Compound	Space group	Theory	Result	experiment
Hg₃Ta₂Se₄	R3̄m	r2SCAN+D4	ρ 9.73 g/cm³; decomposition energy (negative if stable) 6 meV atom⁻¹	-
NbB	I41/amd	DFT-r2SCAN	ρ 7.54 g/cm³; decomposition energy (negative if stable) 22 meV atom⁻¹; crystal binding energy relative to isolated atoms 7.14 eV atom⁻¹; electronic DOS g(EF) 0.27 per eV per atom	NbB (Cmcm): density = 7.5 g/cm³
SrH	P4/nmm	vdW-DF3-opt2	ρ 2.84 g/cm³; decomposition energy (negative if stable) 37 meV atom⁻¹; electronic DOS g(EF) 0.51 per eV per atom	-
LiLaP2Se6	R3	r2SCAN+D4	ρ 4.28 g/cm³; decomposition energy (negative if stable) -1 meV atom⁻¹	-
YbGa4	I4/mmm	DFT-r2SCAN	ρ 7.75 g/cm³; decomposition energy (negative if stable) -5 meV atom⁻¹; crystal binding energy relative to isolated atoms 3.10 eV atom⁻¹; electronic DOS g(EF) 0.26 per eV per atom	-
Y₄Bi₂NbSbS₁₄	C2/m	DFT-PBE	ρ 4.399 g/cm³; average nearest-neighbor distance 2.596 Å; cell parameter a 15.89 Å; b 8.953 Å; cell length c 9.336 Å; β angle of the conventional unit cell 125.2 °	-
ScMnGe	P6̄2m	DFT-PBE	ρ 5.81 g/cm³; crystal binding energy relative to isolated atoms 4.47 eV atom⁻¹; electronic DOS g(EF) 0.54 per eV per atom	-
GeSbSe₃	R3̄	rev-vdW-DF2	ρ 5.34 g/cm³; decomposition energy (negative if stable) 2 meV atom⁻¹; electronic DOS g(EF) 0.01 per eV per atom	-
KTaO₃	R3̄	DFT-r2SCAN	ρ 5.85 g/cm³; decomposition energy (negative if stable) 50 meV atom⁻¹; crystal binding energy relative to isolated atoms 6.32 eV atom⁻¹	KTaO3 (perovskite, Pm-3m): density = 6.97 g/cm³
covellite CuS	-	DFT-r2SCAN	ρ 4.73 g/cm³; crystal binding energy relative to isolated atoms 3.71 eV atom⁻¹; electronic DOS g(EF) 0.28 per eV per atom	density = 4.6 g/cm³ (covellite), cohesive energy = 668 kJ/mol (heats of formation)
RbSbF6	P42/mcm	DFT-r2SCAN	ρ 3.64 g/cm³; decomposition energy (negative if stable) 14 meV atom⁻¹; crystal binding energy relative to isolated atoms 3.85 eV atom⁻¹	-
zinc-blende InP	F-43m	r2SCAN+rVV10	ρ 4.75 g/cm³; decomposition energy (negative if stable) -251 meV atom⁻¹; crystal binding energy relative to isolated atoms 3.45 eV atom⁻¹	density = 4.79 g/cm³ (theoretical density), cohesive energy = 3.48 eV per atom
LiNi₂MnO₄	I4/mmm	r2SCAN+U	ρ 5.58 g/cm³; decomposition energy (negative if stable) 36 meV atom⁻¹; electronic DOS g(EF) 0.07 per eV per atom	-
Ba2TaMoO6	Fm-3m	DFT-r2SCAN	ρ 7.80 g/cm³; crystal binding energy relative to isolated atoms 6.46 eV atom⁻¹	-
RbCo₃H₆	C2/m	DFT-r2SCAN	ρ 4.03 g/cm³; crystal binding energy relative to isolated atoms 2.98 eV atom⁻¹; electronic DOS g(EF) 0.09 per eV per atom	-
CaMgF4	Cmc21	DFT-r2SCAN	ρ 3.15 g/cm³; crystal binding energy relative to isolated atoms 5.20 eV atom⁻¹	-
EuScIr₄	F4̄3m	DFT-r2SCAN	ρ 15.27 g/cm³; decomposition energy (negative if stable) 60 meV atom⁻¹; crystal binding energy relative to isolated atoms 6.44 eV atom⁻¹; electronic DOS g(EF) 1.17 per eV per atom	-
NaSr₂AuO₄	P4/mmm	DFT-r2SCAN	ρ 6.46 g/cm³; decomposition energy (negative if stable) -23 meV atom⁻¹; crystal binding energy relative to isolated atoms 4.43 eV atom⁻¹	-
LiMgBO₃	P6̄	DFT-r2SCAN	ρ 2.64 g/cm³; crystal binding energy relative to isolated atoms 5.71 eV atom⁻¹	-
MgWTeO₆	P2₁2₁2	DFT-PBE	ρ 5.65 g/cm³; decomposition energy (negative if stable) 32 meV atom⁻¹; crystal binding energy relative to isolated atoms 5.37 eV atom⁻¹	-
Heusler Ni₂ZrIn	Fm3̄m	DFT-r2SCAN	ρ 8.72 g/cm³; crystal binding energy relative to isolated atoms 4.79 eV atom⁻¹; electronic DOS g(EF) 0.80 per eV per atom	-
NaFeF₄	Fdd2	DFT-r2SCAN	ρ 3.47 g/cm³; decomposition energy (negative if stable) 33 meV atom⁻¹; crystal binding energy relative to isolated atoms 4.28 eV atom⁻¹	NaFeF4 (NaNbO2F2 type, P21/c): density = 3.28 g/cm³ (single crystal, measured density)
LiSi₂P₃	Imm2	DFT-r2SCAN	ρ 2.28 g/cm³	-
FrPbI3	Pnma	r2SCAN+rVV10	ρ 5.92 g/cm³; decomposition energy (negative if stable) -24 meV atom⁻¹	-